Calculated properties

## Pb3Po2I2 (space group C2/m, No. 12)
r2SCAN+rVV10 results
Vzz(Po): -10.4 ×10²¹ V/m²
η of the EFG at Po: 0.10
Vzz(I): 11.3 ×10²¹ V/m²
η of the EFG at I: 0.05
I quadrupolar coupling constant CQ (absolute value): 189 MHz
highest nuclear quadrupole resonance frequency of iodine: 56.6 MHz

## LiNbO3-type MgTiO3 (space group R3c), electrons
HSE06 with spin–orbit coupling results
Seebeck coefficient at 300 K and a carrier concentration of 1e+18 cm⁻³: -767 uV/K
Seebeck coefficient at 300 K and a carrier concentration of 1e+19 cm⁻³: -569 uV/K
Seebeck coefficient at 300 K and a carrier concentration of 1e+20 cm⁻³: -372 uV/K
Seebeck coefficient at 300 K and a carrier concentration of 1e+21 cm⁻³: -182 uV/K

## FeMnPt4Ni4 (space group P4mm, No. 99)
r2SCAN+rVV10 results
remark: not the ground state; doubtful: it includes the strain energy of another functional's geometry
formation energy from the elements: -0.2 eV per atom

## V2Al (space group I4/mcm)
DFT (PBEsol) results
lowest zone-center optical phonon frequency (negative if imaginary): 93.22 1/cm

## Y3Pd2Ag3 (space group P-62m)
r2SCAN meta-GGA results
C11: 121 GPa
C12: 63.6 GPa
C13: 64.8 GPa
C33: 107 GPa
C44: 35.4 GPa

## LaY4Cu5 (space group P4/mmm, No. 123)
r2SCAN meta-GGA results
remark: metallic, and in good metals electrons carry most of the heat
Pugh ratio (K/G): 2.14
speed of sound (longitudinal): 4.27 km/s
vt: 2.29 km/s
average speed of sound: 2.55 km/s
θD: 274 K
κL,min: 0.64 W m⁻¹ K⁻¹

## Fd-3m LiZn(111) on Pca21 ZrO2(100)
r2SCAN+rVV10 results
shortest film–substrate distance: 1.77 Å
dipole potential step across the interface: -1.01 eV

## Y2Ni4AgGe3 (space group P-4m2)
r2SCAN meta-GGA results
dNN(Ni–Ge): 2.28 Å
dNN(Ni–Ag): 2.45 Å
dNN(Y–Ni): 3.10 Å

## Cu(AsF6)F (space group Imma, No. 74)
r2SCAN shifted to the HSE06 gap results
long-wavelength index of refraction: 1.41
optical dielectric constant: 1.98
refractive index at a wavelength of 589 nm: 1.41
zero-frequency electronic birefringence Δn(0): 0.048
birefringence at 589 nm: 0.053
νd: 74

## K4ZnSb2 (space group R-3m, No. 166)
r2SCAN meta-GGA results
effective mass of electrons: 0.25 m_e

## HfPd8 (space group I4/mmm, No. 139)
WC results
calculated band-gap energy: 0.0 eV

## TiAl(101) on an AlGa3N4(010) [wurtzite (11-20)] substrate
r2SCAN+rVV10 results
shortest film–substrate distance: 1.96 Å
dipole potential step across the interface: -0.01 eV

## ordered Mg0.5Zn0.5In2O4 (space group Amm2, No. 38)
DFT (PBEsol) results
formation energy from the elements: -1.7 eV per atom

## MgAgAsO4 (space group Cmcm)
r2SCAN+D3(BJ)-ATM results
effective mass of electrons: 0.34 m_e

## amorphous B32Ge23Zr23Si22 oxide
r2SCAN+rVV10 results
remark: a learned potential made the glass; this method failed its lab check; its conductivities tend to be low
κAF at 300 K: 0.600 W m⁻¹ K⁻¹
thermal diffusivity D at T = 300 K: 0.310 mm²/s

## ordered RhSb0.25As0.75 (space group Pm, No. 6)
r2SCAN meta-GGA results
density of states at the Fermi energy including spin-orbit interaction: 0.44 per eV per atom